Formula; Symmetry; Case; Method; Remark; Result
amorphous Co66Si20B14; -; -; DFT (r2SCAN); a learned potential made the glass; "volumetric mass density 7.539 g/cm3; mean coordination number 11.895; bond length (mean) 2.423 angstrom; ΔE_f -0.113 eV per atom"
V7AlN2; Fm-3m; -; BLYP; -; mean atomic volume 12.6 Å3/atom
Sc2HfSe4; C2/m, no. 12; -; DFT (r2SCAN); -; "fraction of incident sunlight absorbed by an opaque specimen 64 %; luminous transmittance of a 10 nm thick film 73 %; hyperbolic window width 0.00 eV; absorptive part ε_2 of the interband dielectric function averaged from 800 to 2500 nm 18"
amorphous 31In2O3·27.8Ga2O3·41.3ZnO; -; -; r²SCAN+rVV10; a learned potential made the glass; "mean Z*_Ga 2.93 e; mean Z*_In 3.24 e; mean Z*_O -2.08 e; mean Z*_Zn 2.14 e"
Ag2Mn3O8; C2/m; -; r²SCAN+U; -; local magnetic moment on Ag -0.37 μB
Mg2CdZnO4; I-42m, no. 121; -; DFT (r2SCAN); -; "hull distance 99 meV/atom; cohesive energy 4.28 eV per atom; ρ_calc 4.71 g/cm3"
TiSn6F16; C2/c, no. 15; -; r²SCAN+rVV10; -; "in-plane electron effective mass 45 m_0; electron density-of-states effective mass 29 m_0; N_c at 300 K 4e+21 per cm³; splitting between the lowest and second-lowest conduction bands 0.00 eV; effective mass of holes 3.6 m_0; in-plane hole effective mass m*_h,∥ 3.8 m_0"
Sb; Pmma; -; r²SCAN+rVV10; -; DOS(E_F) 0.33 per eV per atom
Cs2Sr2PAs; P4mm; -; hybrid DFT (HSE06); -; formation energy from the elements -0.85 eV per atom
UNpSbN2; I4mm, no. 107; -; DFT (r2SCAN); -; mean atomic volume 19.1 Å3/atom
CdZnI4; I4_1cd, no. 110; (211) facet; r²SCAN+rVV10; perhaps lowered by a distortion; surface formation energy 0.27 J m⁻²
MnNi14Ir; Amm2; -; DFT (r2SCAN); -; "average Mn Bader charge 0.75 e; average Ni Bader charge 0.00 e; average Ir Bader charge -0.73 e"
AgCaAsO4; I-4, no. 82; -; DFT (r2SCAN); -; computed energy band gap 1.89 eV
m-zirconium(IV) oxide; -; Ta_Zr–C_O; hybrid DFT (HSE06); -; "metastable E(5+/6+) - E_VBM 1.23 eV; metastable E_CBM - E(5+/6+) 3.98 eV; metastable E(4+/5+) - E_VBM 2.92 eV; metastable E_CBM - E(4+/5+) 2.29 eV; metastable E(3+/4+) - E_VBM 2.55 eV; metastable E_CBM - E(3+/4+) 2.66 eV"
Fm-3m NaBr(100) on I4/mmm K2UO4(001); -; -; r²SCAN+rVV10; -; "W_sep 0.434 J m⁻²; shortest nearest-neighbor distance across the interface 2.61 angstrom; interface dipole Δ 1.93 eV"
Pd8Pt2Al; C2/m; -; DFT (r2SCAN); -; "imaginary part of the interband dielectric function at 3 eV 11; imaginary part of the interband dielectric function at 5 eV 4.7"
Sr2ZrO4; P42/ncm; (001) surface; DFT (r2SCAN); -; surface ionization potential 4.37 eV
Rh3PdGe4; Pm, no. 6; -; DFT (r2SCAN); -; "Ge 4p orbital occupancy per atom 2.6; mean energy of the filled germanium 4p states measured from the Fermi level -3.73 eV"
AgCd2GaSe2S2; Pm, no. 6; -; r²SCAN+rVV10; -; "real part of the relative permittivity at 633 nm 7.3; imaginary part of the dielectric function at 633 nm 1.6"
cobalt arsenide sulfide; Pmn2_1, no. 31; -; r²SCAN+SOC; The undoped crystal's own electrons and holes change the coefficient by 10 μV/K or more up to 10¹⁹ per cm³ at 300 K, up to 10²⁰ at 600 K and up to 10²⁰ at 900 K, and the second set's often at heavier doping and lower temperature too. Those values hang on the gap, and on giving electrons and holes the same relaxation time. r2SCAN usually makes a gap too narrow. HSE06 gives these bands a gap of 0.78 eV; "intrinsic thermopower at 300 K 72 μV K⁻¹; intrinsic thermopower at 600 K 36 μV K⁻¹; intrinsic thermopower at 900 K 15 μV K⁻¹"
ScIr3B; P-6m2; -; DFT (r2SCAN); -; "ρ_calc 14.85 g/cm3; energy above the convex hull of competing phases 161 meV/atom; cohesive energy 6.95 eV per atom; density of states at the Fermi energy 0.81 per eV per atom"
Zr3Cu2Zn3; P-62m; -; DFT (r2SCAN); -; "Zr 4d orbital occupancy per atom 3.4; mean energy of the filled zirconium 4d states measured from the Fermi level -1.83 eV; Cu 3d orbital occupancy per atom 9.6; mean energy of the filled copper 3d states measured from the Fermi level -3.65 eV; Zn 3d orbital occupancy per atom 9.9; mean energy of the filled zinc 3d states measured from the Fermi level -7.14 eV"
Ba3Nb6Si4O26; P-62m, no. 189; valence-band holes; r²SCAN+SOC; The holes are so heavy that they may hop rather than move in bands, which the calculation assumes; "S (900 K, doping 1e+18 cm⁻³) 823 μV K⁻¹; S (900 K, doping 1e+19 cm⁻³) 624 μV K⁻¹; S (900 K, doping 1e+20 cm⁻³) 426 μV K⁻¹; S (900 K, doping 1e+21 cm⁻³) 222 μV K⁻¹"
Na3MgIn3I8; R-3m, no. 166; -; r²SCAN+rVV10; -; "NN Mg–I separation 2.97 angstrom; NN Na–I separation 3.18 angstrom; NN In–I separation 3.44 angstrom"
Y2AuZn4Al3; P-4m2; -; DFT (r2SCAN); -; DOS(E_F) 0.35 per eV per atom
TiVMoGa; F-43m; -; DFT (r2SCAN); -; "unscreened plasma energy of the conduction electrons 2.79 eV; lowest plasmon energy ħω_pl 19.67 eV; fraction of incident sunlight absorbed by an opaque specimen 42 %; luminous transmittance of a 10 nm thick film 17 %; absorptive part ε_2 of the interband dielectric function averaged from 800 to 2500 nm 41"
La3Si2O8F; C2/c; -; DFT (r2SCAN); -; "average vibrational frequency of the lanthanum atoms 133 cm⁻¹; average vibrational frequency of the silicon atoms 594 cm⁻¹; average vibrational frequency of the oxygen atoms 460 cm⁻¹; average vibrational frequency of the fluorine atoms 199 cm⁻¹"
YNi3ZnAl; P2/m; -; MACE-MPA-0 (machine-learned potential); -; bulk elastic modulus 111 GPa
PuIr2Si2; P4/nmm, no. 129; uniaxial strain ε = +0.75% along [110]; DFT-PBEsol; not the ground state; magnetization M 1.00 μB/atom
Tl9SmTe6; I4/m, no. 87; -; r²SCAN+rVV10; -; "average Tl Bader charge 0.39 e; average Sm Bader charge 1.73 e; average Te Bader charge -0.88 e"
HfAu3; Pmmn; (001) surface, ending in 2 Au over HfAu; DFT (r2SCAN); -; tensile surface stress τ averaged over in-plane directions 3.0 N/m
Ba2ScO3Br; P4/nmm, no. 129; -; DFT (r2SCAN); -; "hull distance 0.0 meV/atom; cohesive energy 5.78 eV per atom; ρ_calc 5.38 g/cm3"